{"formula": "CoNb₂As", "sg": "P2₁/m", "xc": "DFT-r2SCAN", "formation energy [eV per atom]": -0.45}
{"formula": "Ag₂F₅", "sg": "P-1", "xc": "DFT-r2SCAN", "shear modulus [GPa]": 14.4, "Young's modulus [GPa]": 36.6, "Poisson ratio": 0.27, "density [g/cm³]": 5.29, "hydrostatic bulk modulus [GPa]": 23.9, "universal anisotropy index": 3.0}
{"formula": "PbSnMg₂S₂Se₂", "sg": "Cm", "case": "ε_[001] = +1%, uniaxial", "xc": "DFT-PBEsol", "volume [Å³ per atom]": 22.6}
{"formula": "Al₅N₃PAs", "sg": "C222", "xc": "DFT-PBEsol", "formation energy [eV per atom]": -0.83}
{"formula": "FeSbO₄", "sg": "Cmmm", "xc": "r²SCAN+U", "formation energy [eV per atom]": -1.69}
{"formula": "ScCo3B", "sg": "Pm-3m", "xc": "MACE-MPA-0 (machine-learned potential)", "shear modulus (Hill average) [GPa]": 82.71, "Young's modulus (Hill average) [GPa]": 213.9, "elastic constant C11 [GPa]": 331.0, "elastic constant C12 [GPa]": 93.36, "elastic constant C44 [GPa]": 64.66, "Poisson's ratio (Hill average)": 0.293}
{"formula": "Cd₂Ag₂Ba₃As₄", "sg": "P-3m1", "xc": "DFT-PBEsol", "formation energy [eV per atom]": -0.74}
{"formula": "Fe3(BO3)F3", "sg": "P63/m", "case": "at 600 K", "xc": "r²SCAN+U", "frequency below which heat is carried (50%) [cm-1]": 65, "frequency below which heat is carried (90%) [cm-1]": 216}
{"formula": "Fr₆OTe₂", "sg": "P-3m1", "xc": "r²SCAN+rVV10", "field gradient Vzz (Fr) [×10²¹ V/m²]": 24.5, "field gradient's asymmetry (Fr)": 0.98, "field gradient Vzz (O) [×10²¹ V/m²]": 1.28, "field gradient's asymmetry (O)": 0.00, "quadrupole coupling size (O) [MHz]": 0.794, "highest NQR line (O) [MHz]": 0.238}
{"formula": "melt-quenched amorphous Al-Si-La-O (cation ratio Al:Si:La = 59:22:19)", "xc": "r²SCAN+rVV10", "remark": "a learned potential made the glass", "harmonic heat capacity (100 K) [J/(g K)]": 0.214, "harmonic heat capacity (150 K) [J/(g K)]": 0.334, "harmonic heat capacity (200 K) [J/(g K)]": 0.434, "harmonic heat capacity (250 K) [J/(g K)]": 0.516, "harmonic heat capacity (300 K) [J/(g K)]": 0.581, "harmonic heat capacity (400 K) [J/(g K)]": 0.674}
{"formula": "Al₂O₃", "sg": "R-3c", "case": "V_Al-mediated Si_Al diffusion, corundum, 2- charge state", "xc": "DFT-r2SCAN", "migration barrier (within the (0 0 1) plane) [eV]": 2.32, "top of the highest hop in which the guest moves [eV]": 2.32, "upper bound on the migration barrier (in all three dimensions) [eV]": 2.52}
{"formula": "YTe₂", "sg": "P4/nmm", "xc": "r²SCAN with spin–orbit coupling", "remark": "The undoped crystal's own electrons and holes change the coefficient by 10 μV/K or more up to 10²⁰ per cm³ at 300 K, up to 10²¹ at 600 K and up to 10²¹ at 900 K, and the second set's often at heavier doping and lower temperature too. Those values hang on the overlap, and on giving electrons and holes the same relaxation time. r2SCAN can close a real gap", "undoped conductivity over relaxation time (a, 300 K) [×10¹⁸ per Ω m s]": 690, "undoped conductivity over relaxation time (a, 600 K) [×10¹⁸ per Ω m s]": 680, "undoped conductivity over relaxation time (a, 900 K) [×10¹⁸ per Ω m s]": 680}
{"formula": "AuPd₄Co", "sg": "Pmmm", "xc": "DFT-r2SCAN", "formation energy [eV per atom]": -0.02}
{"formula": "Al₃Ti", "sg": "I4/mmm", "case": "dilute Au solute", "xc": "DFT-r2SCAN", "remark": "it replaces Al; with a chemical potential of -0.34 eV for the replaced atom", "heat of solution from its element [eV]": -0.60}
{"formula": "Nd₅LaN₆", "sg": "C2/m", "xc": "DFT-r2SCAN", "remark": "4f levels left out", "energy above hull [meV/atom]": 4, "density [g/cm³]": 7.52}
{"formula": "BaZrO₃(100) [Pm-3m] on top of Sr₂TiO₄(001) [I4/mmm]", "xc": "r²SCAN+rVV10", "work of separation [J/m²]": 1.29, "shortest distance across [Å]": 2.23, "interface dipole [eV]": 1.84}